Computed values

According to PET-MAD-S 1.6 (machine-learned potential), Y4Ag4Se3STe4 (Pm) has a conventional cell volume of 431.0 Å³ and a number of formula units Z of 1.
At the HSE06 level, Mg2Cd4Se2S3Te (Cm) shows a cell volume V of 655.2 Å³ and a number of atoms in the cell of 24.